At the DFT-r2SCAN level, hexagonal Li₈SiO₆ (P6₃cm) shows an ab-plane hole mass of 6.3 m₀ and an effective mass of holes in the c direction of 15 m₀.
At the HSEsol level, Co2GaGe2 (P-3m1) shows a min. optical phonon freq. at Γ (imag. as negative) of 143.2 cm^-1.
When VO2 (P21/c) is measured, the band gap is 0.7 eV (300 K). At the DFT-HSE06 level, orthorhombic VO₂ (Pbcn) (remark: doubtful) shows a theoretical energy band gap of 1.03 eV.
At the DFT-r2SCAN level, ZrTiCSb (P-6m2) shows a formation energy per atom of -0.81 eV per atom.
According to r2SCAN shifted to the HSE06 gap, orthorhombic Rb₂MgH₃F (Immm) has a static refractive index n(0) of 1.63, a high-frequency dielectric constant of 2.67, an index of refraction n for 589 nm light of 1.67, a zero-frequency electronic birefringence Δn(0) of 0.052, a double refraction for 589 nm light of 0.062 and a reciprocal dispersive power of 28.
According to r2SCAN+rVV10, monoclinic C₄H₄N₂O₃ (P2₁/c) has a ΔE(VB1–VB2) of 0.00 eV.
According to DFT-r2SCAN, orthorhombic YRu₂RhB₂ (Cmmm) has a bulk modulus B_0 of 232 GPa.
At the DFT-HSE06 level, FeCo2Pb (Fm-3m) shows a formation energy per atom of 0.11 eV per atom.
At the r2SCAN+SOC level, orthorhombic Cd₄OS₃ (Pmn2₁) (remark: The undoped crystal's own electrons and holes change the coefficient by 10 μV/K or more up to 10¹⁸ per cm³ at 900 K, and the second set's often at heavier doping and lower temperature too. Those values hang on the gap, and on giving electrons and holes the same relaxation time. r2SCAN usually makes a gap too narrow. HSE06 gives these bands a gap of 1.77 eV) shows an intrinsic S at T = 600 K (DOS scattering model) of -934 μV/K and an intrinsic S at T = 900 K (DOS scattering model) of -609 μV/K.
At the HSE06+SOC level, n-type conduction in trigonal In₂AlF₉ (P321) shows a maximum power factor divided by relaxation time at 300 K of 3.0 ×10¹⁰ W/(m K² s), a maximum power factor divided by relaxation time at 600 K of 8.3 ×10¹⁰ W/(m K² s) and a maximum power factor divided by relaxation time at 900 K of 15 ×10¹⁰ W/(m K² s).
At the r2SCAN+U+rVV10 level, triclinic MnVCl₆ (P1) shows a conduction-band effective mass of 6.50 m₀.
At the DFT-HSE06 level, a Mg substitutional on La in low-temperature La₂WO₆ (site 4a at 0.24 0.05 0.17) shows a trap level E_t − E_v (-1/+1) of 1.55 eV and a trap depth E_c − E_t (-1/+1) of 3.20 eV.